DFT results

I-42d CuInS2 (110)/P-4m2 Si3Ge (112) [diamond structure (110)] heterointerface | r²SCAN+rVV10 with HSE06 band edges (remark: not checked against measurements) | valence band offset of CuInS2 with respect to Si3Ge: -0.76 eV | conduction band offset of CuInS2 with respect to Si3Ge: -0.40 eV
Pmc21 ScAlN2 (100) [wurtzite (11-20)]/P63/mmc AgCoO2 (0001) heterointerface | r²SCAN+rVV10 with HSE06 band edges | valence band offset of ScAlN2 with respect to AgCoO2: -0.88 eV | conduction band offset of ScAlN2 with respect to AgCoO2: 0.53 eV
R-3m RbDyS2 (10-14)/P3221 SiO2 (10-10) heterointerface | r²SCAN+rVV10 with HSE06 band edges (remark: 4f levels left out) | valence band offset of RbDyS2 with respect to SiO2: 4.53 eV | conduction band offset of RbDyS2 with respect to SiO2: -0.20 eV
Pbcn BiVO4(010) on Pbca HfO2(010) | r²SCAN+rVV10 with HSE06 band edges | valence band offset of BiVO4 with respect to HfO2: 0.39 eV | conduction band offset of BiVO4 with respect to HfO2: -2.07 eV
Fm-3m Rb2TeCl6(100) on I4/mmm SrO2(001) | r²SCAN+rVV10 with HSE06 band edges | valence band offset of Rb2TeCl6 with respect to SrO2: 0.00 eV | conduction band offset of Rb2TeCl6 with respect to SrO2: -1.63 eV
F-43m CuI (110)/P63/mmc WSe2 (0001) heterointerface | r²SCAN+rVV10 with HSE06 band edges | valence band offset of CuI with respect to WSe2: -0.396 eV | conduction band offset of CuI with respect to WSe2: 0.744 eV
Cc Cu2SnS3(010) on Immm CsS(101) | r²SCAN+rVV10 with HSE06 band edges | valence band offset of Cu2SnS3 with respect to CsS: 0.59 eV | conduction band offset of Cu2SnS3 with respect to CsS: -1.51 eV
Pmmn CrSBr(001) on F-43m GaAs(110) | r²SCAN+rVV10 with HSE06 band edges | valence band offset of CrSBr with respect to GaAs: -1.44 eV | conduction band offset of CrSBr with respect to GaAs: -1.02 eV
F-43m ZnSe (100)/P-4m2 AlInP2 (001) [zincblende (100)] heterointerface, coincidence cell 4 | r²SCAN+rVV10 (remark: not checked against measurements) | valence band offset of ZnSe with respect to AlInP2: 0.16 eV | conduction band offset of ZnSe with respect to AlInP2: 0.13 eV
R-3m GeSb2Te4 (0001)/R-3 YI3 (0001) heterointerface | r²SCAN+rVV10 with HSE06 band edges | valence band offset of GeSb2Te4 with respect to YI3: 2.09 eV
Fm-3m Ar(100) on I-42m Cu2HgGeS4(001) | r²SCAN+rVV10 with HSE06 band edges | valence band offset of Ar with respect to Cu2HgGeS4: -5.57 eV | conduction band offset of Ar with respect to Cu2HgGeS4: 3.76 eV
F-43m CuBr (111)B/R-3c Al2O3 (0001) heterointerface, coincidence cell 2 | r²SCAN+rVV10 with HSE06 band edges | valence band offset of CuBr with respect to Al2O3: 2.14 eV | conduction band offset of CuBr with respect to Al2O3: -3.87 eV
P63mc InN (11-20)/F-43m CuBr (110) heterointerface | r²SCAN+rVV10 with HSE06 band edges | valence band offset of InN with respect to CuBr: -0.53 eV | conduction band offset of InN with respect to CuBr: -2.04 eV
Pa-3 MgTe2 (100)/Aea2 Si2CN4 (100) heterointerface | r²SCAN+rVV10 with HSE06 band edges | valence band offset of MgTe2 with respect to Si2CN4: 1.74 eV | conduction band offset of MgTe2 with respect to Si2CN4: -2.28 eV
Fm-3m Mg2Si (111)/P63/mmc BaAgP (0001) heterointerface | r²SCAN+rVV10 with HSE06 band edges | valence band offset of Mg2Si with respect to BaAgP: -0.40 eV | conduction band offset of Mg2Si with respect to BaAgP: -0.60 eV
P63/m PrBr3 (10-11)/Pbcn MgTe2O5 (010) heterointerface | r²SCAN+rVV10 with HSE06 band edges (remark: 4f levels left out) | valence band offset of PrBr3 with respect to MgTe2O5: -0.281 eV | conduction band offset of PrBr3 with respect to MgTe2O5: 0.758 eV
F-43m SiGe (110)/Pnnm FeAs2 (010) heterointerface | r²SCAN+rVV10 with HSE06 band edges | valence band offset of SiGe with respect to FeAs2: 0.48 eV | conduction band offset of SiGe with respect to FeAs2: 0.16 eV
P-4m2 AlGaAs2 (001) [zincblende (100)]/I-42d CdSnP2 (100) heterointerface, coincidence cell 4 | r²SCAN+rVV10 (remark: not checked against measurements) | valence band offset of AlGaAs2 with respect to CdSnP2: 0.07 eV | conduction band offset of AlGaAs2 with respect to CdSnP2: 0.60 eV
R-3m RbHoO2 (0001)/P-3m1 MgCl2 (0001) heterointerface | r²SCAN+rVV10 with HSE06 band edges (remark: 4f levels left out) | valence band offset of RbHoO2 with respect to MgCl2: 6.15 eV | conduction band offset of RbHoO2 with respect to MgCl2: 4.22 eV
F-43m BeSe(110) on I-42d CuGaS2(110), fit 2 | HSE06 hybrid DFT (remark: this method missed its lab check) | valence band offset of BeSe with respect to CuGaS2: -0.49 eV | conduction band offset of BeSe with respect to CuGaS2: 0.65 eV
R-3c Ba3W2O9 (11-20)/Cmcm InI (010) heterointerface | r²SCAN+rVV10 with HSE06 band edges | valence band offset of Ba3W2O9 with respect to InI: -2.30 eV | conduction band offset of Ba3W2O9 with respect to InI: 1.20 eV
Pnma PrScO3 (100)/Fd-3m Ge (110) heterointerface | r²SCAN+rVV10 with HSE06 band edges (remark: 4f levels left out) | valence band offset of PrScO3 with respect to Ge: -3.86 eV | conduction band offset of PrScO3 with respect to Ge: 1.54 eV
P63/mmc Na3P(10-10) on Fm-3m CdF2(111) | r²SCAN+rVV10 with HSE06 band edges | valence band offset of Na3P with respect to CdF2: 5.23 eV | conduction band offset of Na3P with respect to CdF2: 1.17 eV
P63/m Si3N4(0001) on Fm-3m CaF2(111) | r²SCAN+rVV10 with HSE06 band edges | valence band offset of Si3N4 with respect to CaF2: 4.98 eV | conduction band offset of Si3N4 with respect to CaF2: 1.28 eV
R-3m KSmS2 (10-14)/I-42m Cu2HgSiTe4 (110) heterointerface | r²SCAN+rVV10 with HSE06 band edges (remark: 4f levels left out) | valence band offset of KSmS2 with respect to Cu2HgSiTe4: -1.21 eV | conduction band offset of KSmS2 with respect to Cu2HgSiTe4: 1.19 eV
Pnnm FeAs2 (101)/Fd-3m Ge (110) heterointerface | r²SCAN+rVV10 with HSE06 band edges | valence band offset of FeAs2 with respect to Ge: -0.62 eV | conduction band offset of FeAs2 with respect to Ge: 0.03 eV
Fm-3m GeTe (100)/Fm-3m K2Te (111) heterointerface | r²SCAN+rVV10 with HSE06 band edges | valence band offset of GeTe with respect to K2Te: 0.68 eV | conduction band offset of GeTe with respect to K2Te: -1.82 eV
F-43m CuI (110)/Fm-3m BaTe (100) heterointerface | r²SCAN+rVV10 with HSE06 band edges | valence band offset of CuI with respect to BaTe: 0.0584 eV | conduction band offset of CuI with respect to BaTe: 0.570 eV
Pmn21 Ag3PSe4 (010)/Fm-3m SrF2 (111) heterointerface | r²SCAN+rVV10 with HSE06 band edges | valence band offset of Ag3PSe4 with respect to SrF2: 4.08 eV | conduction band offset of Ag3PSe4 with respect to SrF2: -3.66 eV
F-43m GaP (110)/P-4m2 AlGaAs2 (100) [zincblende (110)] heterointerface, coincidence cell 3 | r²SCAN+rVV10 (remark: this method missed its lab check) | valence band offset of GaP with respect to AlGaAs2: -0.18 eV | conduction band offset of GaP with respect to AlGaAs2: 0.22 eV
Fm-3m KBr (100)/Fm-3m NdN (100) heterointerface | r²SCAN+rVV10 with HSE06 band edges (remark: 4f levels left out) | valence band offset of KBr with respect to NdN: -3.32 eV | conduction band offset of KBr with respect to NdN: 1.70 eV
Fd-3m Si(100) on C2/c ZrMo2O8(001) | r²SCAN+rVV10 with HSE06 band edges | valence band offset of Si with respect to ZrMo2O8: 3.31 eV | conduction band offset of Si with respect to ZrMo2O8: 0.10 eV